Task: estimate the r2SCAN+SOC result for Cu2O2S2Sr2Zn (I4/mmm, tetragonal).
Answer: conductivity-to-relaxation-time ratio (undoped, a direction, 900 K) 0.0023 ×10¹⁸ per Ω m s and intrinsic σ/τ along c at 900 K 0.0017 ×10¹⁸ per Ω m s

Q: What does r2SCAN+SOC give for Sb2S3 (P21/c)?
A: The relaxation-time-normalized electrical conductivity of the undoped crystal at 900 K is 0.00015 ×10¹⁸ per Ω m s.

Q: What does r2SCAN+SOC give for N4Zr3 (Fd-3m, cubic) (remark: The undoped crystal's own electrons and holes change the coefficient by 10 μV/K or more up to 10¹⁸ per cm³ at 900 K, and the second set's often at heavier doping and lower temperature too. Those values hang on the gap, and on giving electrons and holes the same relaxation time. r2SCAN usually makes a gap too narrow. HSE06 gives these bands a gap of 1.59 eV)?
A: The relaxation-time-normalized electrical conductivity of the undoped crystal at 600 K is 0.0011 ×10¹⁸ per Ω m s and the relaxation-time-normalized electrical conductivity of the undoped crystal at 900 K is 0.045 ×10¹⁸ per Ω m s.

Task: estimate the HSE06+SOC result for Ni2In-type CaH2 (P63/mmc).
Answer: conductivity-to-relaxation-time ratio (undoped, a direction, 900 K) 0.0010 ×10¹⁸ per Ω m s and intrinsic σ/τ along c at 900 K 0.00040 ×10¹⁸ per Ω m s

Task: estimate the r2SCAN+SOC result for AuGeNd (P6_3mc, hexagonal) (remark: The undoped crystal's own electrons and holes change the coefficient by 10 μV/K or more up to 10²⁰ per cm³ at 300 K, up to 10²¹ at 600 K and up to 10²¹ at 900 K, and the second set's often at heavier doping and lower temperature too. Those values, of which some even have their sign reversed, hang on the overlap, and on giving electrons and holes the same relaxation time. r2SCAN can close a real gap).
Answer: relaxation-time-normalized electrical conductivity of the undoped crystal at 300 K 83 ×10¹⁸ per Ω m s, relaxation-time-normalized electrical conductivity of the undoped crystal at 600 K 85 ×10¹⁸ per Ω m s and relaxation-time-normalized electrical conductivity of the undoped crystal at 900 K 88 ×10¹⁸ per Ω m s

Task: estimate the r2SCAN+SOC result for Ag2ZnSnTe2S2 (Fmm2) (remark: The undoped crystal's own electrons and holes change the coefficient by 10 μV/K or more up to 10²⁰ per cm³ at 300 K, up to 10²⁰ at 600 K and up to 10²⁰ at 900 K, and the second set's often at heavier doping and lower temperature too. Those values hang on the overlap, and on giving electrons and holes the same relaxation time. r2SCAN can close a real gap. HSE06 gives these bands a gap of 0.24 eV).
Answer: intrinsic σ/τ along c at 300 K 1.3 ×10¹⁸ per Ω m s, intrinsic σ/τ along c at 600 K 2.9 ×10¹⁸ per Ω m s and intrinsic σ/τ along c at 900 K 4.7 ×10¹⁸ per Ω m s

Q: What does HSE06+SOC give for SrSnTe2 (P4/mmm)?
A: The conductivity-to-relaxation-time ratio (undoped, a direction, 300 K) is 6.8e-05 ×10¹⁸ per Ω m s, the conductivity-to-relaxation-time ratio (undoped, a direction, 600 K) is 0.024 ×10¹⁸ per Ω m s, the conductivity-to-relaxation-time ratio (undoped, a direction, 900 K) is 0.25 ×10¹⁸ per Ω m s, the intrinsic σ/τ along c at 300 K is 5.2e-05 ×10¹⁸ per Ω m s, the intrinsic σ/τ along c at 600 K is 0.017 ×10¹⁸ per Ω m s and the intrinsic σ/τ along c at 900 K is 0.16 ×10¹⁸ per Ω m s.

Q: What does r2SCAN+SOC give for Bi2Ge3Se6 (R3m, rhombohedral) (remark: The undoped crystal's own electrons and holes change the coefficient by 10 μV/K or more up to 10²⁰ per cm³ at 300 K, up to 10²¹ at 600 K and up to 10²¹ at 900 K, and the second set's often at heavier doping and lower temperature too. Those values, of which some even have their sign reversed, hang on the overlap, and on giving electrons and holes the same relaxation time. r2SCAN can close a real gap. HSE06 gives these bands no gap)?
A: The conductivity-to-relaxation-time ratio (undoped, a direction, 300 K) is 42 ×10¹⁸ per Ω m s, the conductivity-to-relaxation-time ratio (undoped, a direction, 600 K) is 42 ×10¹⁸ per Ω m s and the conductivity-to-relaxation-time ratio (undoped, a direction, 900 K) is 42 ×10¹⁸ per Ω m s.

Q: What does r2SCAN+SOC give for BaAu2SiS4 (I222)?
A: The conductivity-to-relaxation-time ratio (undoped, a direction, 600 K) is 4.6e-05 ×10¹⁸ per Ω m s, the conductivity-to-relaxation-time ratio (undoped, a direction, 900 K) is 0.0033 ×10¹⁸ per Ω m s, the intrinsic electrical conductivity in the b direction divided by the relaxation time at 600 K is 5.8e-05 ×10¹⁸ per Ω m s, the intrinsic electrical conductivity in the b direction divided by the relaxation time at 900 K is 0.0039 ×10¹⁸ per Ω m s, the intrinsic σ/τ along c at 600 K is 4.7e-05 ×10¹⁸ per Ω m s and the intrinsic σ/τ along c at 900 K is 0.0033 ×10¹⁸ per Ω m s.

Task: estimate the r2SCAN+SOC result for SiTeZr (P4/nmm, tetragonal) (remark: The undoped crystal's own electrons and holes change the coefficient by 10 μV/K or more up to 10²¹ per cm³ at 300 K, up to 10²¹ at 600 K and up to 10²¹ at 900 K, and the second set's often at heavier doping and lower temperature too. Those values, of which some even have their sign reversed, hang on the overlap, and on giving electrons and holes the same relaxation time. r2SCAN can close a real gap. HSE06 gives these bands no gap).
Answer: relaxation-time-normalized electrical conductivity of the undoped crystal at 300 K 230 ×10¹⁸ per Ω m s, relaxation-time-normalized electrical conductivity of the undoped crystal at 600 K 220 ×10¹⁸ per Ω m s and relaxation-time-normalized electrical conductivity of the undoped crystal at 900 K 220 ×10¹⁸ per Ω m s

Q: What does r2SCAN+SOC give for Ba2MgBiSb (Cmc21) (remark: The undoped crystal's own electrons and holes change the coefficient by 10 μV/K or more up to 10¹⁸ per cm³ at 900 K, and the second set's often at heavier doping and lower temperature too. Those values hang on the gap, and on giving electrons and holes the same relaxation time. r2SCAN usually makes a gap too narrow. HSE06 gives these bands a gap of 0.82 eV)?
A: The relaxation-time-normalized electrical conductivity of the undoped crystal at 600 K is 0.0034 ×10¹⁸ per Ω m s and the relaxation-time-normalized electrical conductivity of the undoped crystal at 900 K is 0.064 ×10¹⁸ per Ω m s.

Task: estimate the r2SCAN+SOC result for RuAl2 (Fddd) (remark: The undoped crystal's own electrons and holes change the coefficient by 10 μV/K or more up to 10¹⁸ per cm³ at 300 K, up to 10¹⁹ at 600 K and up to 10¹⁹ at 900 K, and the second set's often at heavier doping and lower temperature too. Those values hang on the gap, and on giving electrons and holes the same relaxation time. HSE06 gives these bands a gap of 0.58 eV).
Answer: relaxation-time-normalized electrical conductivity of the undoped crystal at 300 K 0.10 ×10¹⁸ per Ω m s, relaxation-time-normalized electrical conductivity of the undoped crystal at 600 K 1.2 ×10¹⁸ per Ω m s and relaxation-time-normalized electrical conductivity of the undoped crystal at 900 K 3.5 ×10¹⁸ per Ω m s

Q: What does HSE06+SOC give for As4BeGe2Zn (I-4, tetragonal)?
A: The relaxation-time-normalized electrical conductivity of the undoped crystal at 600 K is 3.7e-05 ×10¹⁸ per Ω m s and the relaxation-time-normalized electrical conductivity of the undoped crystal at 900 K is 0.0040 ×10¹⁸ per Ω m s.

Task: estimate the HSE06+SOC result for AsSbSe3 (P2_1/m, monoclinic).
Answer: largest principal value of the undoped σ/τ tensor at 300 K 0.00015 ×10¹⁸ per Ω m s, largest principal value of the undoped σ/τ tensor at 600 K 0.072 ×10¹⁸ per Ω m s, largest principal value of the undoped σ/τ tensor at 900 K 0.71 ×10¹⁸ per Ω m s, undoped electrical conductivity normalised by relaxation time τ (second principal axis, 300 K) 6.7e-05 ×10¹⁸ per Ω m s, undoped electrical conductivity normalised by relaxation time τ (second principal axis, 600 K) 0.030 ×10¹⁸ per Ω m s and undoped electrical conductivity normalised by relaxation time τ (second principal axis, 900 K) 0.31 ×10¹⁸ per Ω m s

Q: What does r2SCAN+SOC give for ClErH (R-3m, rhombohedral) (remark: The undoped crystal's own electrons and holes change the coefficient by 10 μV/K or more up to 10²⁰ per cm³ at 300 K, up to 10²⁰ at 600 K and up to 10²¹ at 900 K, and the second set's often at heavier doping and lower temperature too. Those values, of which some even have their sign reversed, hang on the overlap, and on giving electrons and holes the same relaxation time. r2SCAN can close a real gap. In the DFT code and without spin-orbit coupling, HSE06 gives these bands no gap)?
A: The relaxation-time-normalized electrical conductivity of the undoped crystal at 300 K is 50 ×10¹⁸ per Ω m s, the relaxation-time-normalized electrical conductivity of the undoped crystal at 600 K is 51 ×10¹⁸ per Ω m s and the relaxation-time-normalized electrical conductivity of the undoped crystal at 900 K is 53 ×10¹⁸ per Ω m s.

Task: estimate the r2SCAN+SOC result for CuGeSc (P-62m, hexagonal) (remark: The undoped crystal's own electrons and holes change the coefficient by 10 μV/K or more up to 10²¹ per cm³ at 300 K, up to 10²¹ at 600 K and up to 10²¹ at 900 K, and the second set's often at heavier doping and lower temperature too. Those values, of which some even have their sign reversed, hang on the overlap, and on giving electrons and holes the same relaxation time. r2SCAN can close a real gap. HSE06 gives these bands no gap).
Answer: relaxation-time-normalized electrical conductivity of the undoped crystal at 300 K 69 ×10¹⁸ per Ω m s, relaxation-time-normalized electrical conductivity of the undoped crystal at 600 K 69 ×10¹⁸ per Ω m s and relaxation-time-normalized electrical conductivity of the undoped crystal at 900 K 71 ×10¹⁸ per Ω m s

Q: What does HSE06+SOC give for Ag3LaSe3 (R-3, rhombohedral)?
A: The conductivity-to-relaxation-time ratio (undoped, a direction, 900 K) is 8.3e-05 ×10¹⁸ per Ω m s and the intrinsic σ/τ along c at 900 K is 0.00011 ×10¹⁸ per Ω m s.

Task: estimate the HSE06+SOC result for CaCuScSe3 (P2_1/m, monoclinic).
Answer: relaxation-time-normalized electrical conductivity of the undoped crystal at 600 K 6.7e-05 ×10¹⁸ per Ω m s and relaxation-time-normalized electrical conductivity of the undoped crystal at 900 K 0.0055 ×10¹⁸ per Ω m s

Q: What does HSE06+SOC give for S3SeSn3 (P2_1/m, monoclinic)?
A: The relaxation-time-normalized electrical conductivity of the undoped crystal at 300 K is 0.039 ×10¹⁸ per Ω m s, the relaxation-time-normalized electrical conductivity of the undoped crystal at 600 K is 0.58 ×10¹⁸ per Ω m s and the relaxation-time-normalized electrical conductivity of the undoped crystal at 900 K is 1.9 ×10¹⁸ per Ω m s.

Q: What does r2SCAN+SOC give for AlSiY (Cmcm, orthorhombic) (remark: The undoped crystal's own electrons and holes change the coefficient by 10 μV/K or more up to 10²¹ per cm³ at 300 K, up to 10²¹ at 600 K and up to 10²¹ at 900 K, and the second set's often at heavier doping and lower temperature too. Those values hang on the overlap, and on giving electrons and holes the same relaxation time. r2SCAN can close a real gap)?
A: The relaxation-time-normalized electrical conductivity of the undoped crystal at 300 K is 370 ×10¹⁸ per Ω m s, the relaxation-time-normalized electrical conductivity of the undoped crystal at 600 K is 370 ×10¹⁸ per Ω m s and the relaxation-time-normalized electrical conductivity of the undoped crystal at 900 K is 370 ×10¹⁸ per Ω m s.

Task: estimate the r2SCAN+SOC result for Ga2Te2S (Imm2).
Answer: relaxation-time-normalized electrical conductivity of the undoped crystal at 900 K 0.00040 ×10¹⁸ per Ω m s

Task: estimate the HSE06+SOC result for PtSe4 (P2_1/c, monoclinic).
Answer: relaxation-time-normalized electrical conductivity of the undoped crystal at 300 K 10 ×10¹⁸ per Ω m s, relaxation-time-normalized electrical conductivity of the undoped crystal at 600 K 14 ×10¹⁸ per Ω m s and relaxation-time-normalized electrical conductivity of the undoped crystal at 900 K 19 ×10¹⁸ per Ω m s

Task: estimate the r2SCAN+SOC result for InSb2Se (C2/m, monoclinic) (remark: The undoped crystal's own electrons and holes change the coefficient by 10 μV/K or more up to 10¹⁹ per cm³ at 300 K, up to 10²⁰ at 600 K and up to 10²⁰ at 900 K, and the second set's often at heavier doping and lower temperature too. Those values hang on the overlap, and on giving electrons and holes the same relaxation time. r2SCAN can close a real gap. HSE06 gives these bands a gap of 0.17 eV).
Answer: largest principal value of the undoped σ/τ tensor at 300 K 3.3 ×10¹⁸ per Ω m s, largest principal value of the undoped σ/τ tensor at 600 K 8.5 ×10¹⁸ per Ω m s, largest principal value of the undoped σ/τ tensor at 900 K 16 ×10¹⁸ per Ω m s, undoped electrical conductivity normalised by relaxation time τ (second principal axis, 300 K) 0.64 ×10¹⁸ per Ω m s, undoped electrical conductivity normalised by relaxation time τ (second principal axis, 600 K) 1.7 ×10¹⁸ per Ω m s and undoped electrical conductivity normalised by relaxation time τ (second principal axis, 900 K) 3.5 ×10¹⁸ per Ω m s

Q: What does r2SCAN+SOC give for Cd2Se3Zn (Imm2, orthorhombic)?
A: The relaxation-time-normalized electrical conductivity of the undoped crystal at 600 K is 5.9e-05 ×10¹⁸ per Ω m s and the relaxation-time-normalized electrical conductivity of the undoped crystal at 900 K is 0.0045 ×10¹⁸ per Ω m s.

Task: estimate the r2SCAN+SOC result for Au2CuInO6 (C2/c, monoclinic) (remark: The undoped crystal's own electrons and holes change the coefficient by 10 μV/K or more up to 10¹⁹ per cm³ at 600 K and up to 10²⁰ at 900 K, and the second set's often at heavier doping and lower temperature too. Those values, of which some even have their sign reversed, hang on the gap, and on giving electrons and holes the same relaxation time. r2SCAN usually makes a gap too narrow. HSE06 gives these bands a gap of 1.81 eV; The holes are so heavy that they may hop rather than move in bands, which the calculation assumes).
Answer: largest principal value of the undoped σ/τ tensor at 600 K 0.025 ×10¹⁸ per Ω m s, largest principal value of the undoped σ/τ tensor at 900 K 0.35 ×10¹⁸ per Ω m s, undoped electrical conductivity normalised by relaxation time τ (second principal axis, 600 K) 0.022 ×10¹⁸ per Ω m s, undoped electrical conductivity normalised by relaxation time τ (second principal axis, 900 K) 0.28 ×10¹⁸ per Ω m s, smallest principal value of intrinsic σ/τ at 600 K 0.0055 ×10¹⁸ per Ω m s and smallest principal value of intrinsic σ/τ at 900 K 0.085 ×10¹⁸ per Ω m s

Task: estimate the HSE06+SOC result for I2NbO (C2, monoclinic).
Answer: largest principal value of the undoped σ/τ tensor at 900 K 0.00097 ×10¹⁸ per Ω m s, undoped electrical conductivity normalised by relaxation time τ (second principal axis, 900 K) 0.00069 ×10¹⁸ per Ω m s and smallest principal value of intrinsic σ/τ at 900 K 8.5e-05 ×10¹⁸ per Ω m s

Task: estimate the r2SCAN+SOC result for Rb2Se2Te (Cmc2_1, orthorhombic) (remark: The undoped crystal's own electrons and holes change the coefficient by 10 μV/K or more up to 10¹⁹ per cm³ at 900 K, and the second set's often at heavier doping and lower temperature too. Those values hang on the gap, and on giving electrons and holes the same relaxation time. r2SCAN usually makes a gap too narrow. HSE06 gives these bands a gap of 1.41 eV).
Answer: conductivity-to-relaxation-time ratio (undoped, a direction, 600 K) 0.0014 ×10¹⁸ per Ω m s, conductivity-to-relaxation-time ratio (undoped, a direction, 900 K) 0.056 ×10¹⁸ per Ω m s, intrinsic electrical conductivity in the b direction divided by the relaxation time at 600 K 0.00013 ×10¹⁸ per Ω m s, intrinsic electrical conductivity in the b direction divided by the relaxation time at 900 K 0.0043 ×10¹⁸ per Ω m s, intrinsic σ/τ along c at 600 K 0.00090 ×10¹⁸ per Ω m s and intrinsic σ/τ along c at 900 K 0.038 ×10¹⁸ per Ω m s

Q: What does r2SCAN+SOC give for Ag2HgSe2SiTe2 (C2, monoclinic) (remark: The undoped crystal's own electrons and holes change the coefficient by 10 μV/K or more up to 10¹⁸ per cm³ at 600 K and up to 10¹⁹ at 900 K, and the second set's often at heavier doping and lower temperature too. Those values, of which some even have their sign reversed, hang on the gap, and on giving electrons and holes the same relaxation time. r2SCAN usually makes a gap too narrow. HSE06 gives these bands a gap of 0.88 eV)?
A: The largest principal value of the undoped σ/τ tensor at 300 K is 9.9e-05 ×10¹⁸ per Ω m s, the largest principal value of the undoped σ/τ tensor at 600 K is 0.034 ×10¹⁸ per Ω m s, the largest principal value of the undoped σ/τ tensor at 900 K is 0.36 ×10¹⁸ per Ω m s, the undoped electrical conductivity normalised by relaxation time τ (second principal axis, 300 K) is 7.6e-05 ×10¹⁸ per Ω m s, the undoped electrical conductivity normalised by relaxation time τ (second principal axis, 600 K) is 0.032 ×10¹⁸ per Ω m s and the undoped electrical conductivity normalised by relaxation time τ (second principal axis, 900 K) is 0.35 ×10¹⁸ per Ω m s.

Q: What does r2SCAN+SOC give for BiO3Zn (R3, rhombohedral) (remark: The undoped crystal's own electrons and holes change the coefficient by 10 μV/K or more up to 10¹⁸ per cm³ at 600 K and up to 10¹⁹ at 900 K, and the second set's often at heavier doping and lower temperature too. Those values, of which some even have their sign reversed, hang on the gap, and on giving electrons and holes the same relaxation time. r2SCAN usually makes a gap too narrow. HSE06 gives these bands a gap of 1.46 eV)?
A: The conductivity-to-relaxation-time ratio (undoped, a direction, 600 K) is 0.0036 ×10¹⁸ per Ω m s, the conductivity-to-relaxation-time ratio (undoped, a direction, 900 K) is 0.079 ×10¹⁸ per Ω m s, the intrinsic σ/τ along c at 600 K is 0.0054 ×10¹⁸ per Ω m s and the intrinsic σ/τ along c at 900 K is 0.13 ×10¹⁸ per Ω m s.

Task: estimate the r2SCAN+SOC result for KSe3 (C2, monoclinic) (remark: The undoped crystal's own electrons and holes change the coefficient by 10 μV/K or more up to 10¹⁸ per cm³ at 600 K and up to 10¹⁹ at 900 K, and the second set's often at heavier doping and lower temperature too. Those values, of which some even have their sign reversed, hang on the gap, and on giving electrons and holes the same relaxation time. r2SCAN usually makes a gap too narrow. HSE06 gives these bands a gap of 1.12 eV).
Answer: relaxation-time-normalized electrical conductivity of the undoped crystal at 300 K 6.7e-06 ×10¹⁸ per Ω m s, relaxation-time-normalized electrical conductivity of the undoped crystal at 600 K 0.010 ×10¹⁸ per Ω m s and relaxation-time-normalized electrical conductivity of the undoped crystal at 900 K 0.15 ×10¹⁸ per Ω m s

Q: What does r2SCAN+SOC give for CdHgS2 (P3m1, trigonal) (remark: The undoped crystal's own electrons and holes change the coefficient by 10 μV/K or more up to 10¹⁸ per cm³ at 600 K and up to 10¹⁹ at 900 K, and the second set's often at heavier doping and lower temperature too. Those values, of which some even have their sign reversed, hang on the gap, and on giving electrons and holes the same relaxation time. r2SCAN usually makes a gap too narrow. HSE06 gives these bands a gap of 1.17 eV)?
A: The relaxation-time-normalized electrical conductivity of the undoped crystal at 600 K is 0.018 ×10¹⁸ per Ω m s and the relaxation-time-normalized electrical conductivity of the undoped crystal at 900 K is 0.20 ×10¹⁸ per Ω m s.

Task: estimate the r2SCAN+SOC result for Zn2SnSiN4 (Pmn21).
Answer: conductivity-to-relaxation-time ratio (undoped, a direction, 900 K) 0.00051 ×10¹⁸ per Ω m s, intrinsic electrical conductivity in the b direction divided by the relaxation time at 900 K 0.00030 ×10¹⁸ per Ω m s and intrinsic σ/τ along c at 900 K 0.00037 ×10¹⁸ per Ω m s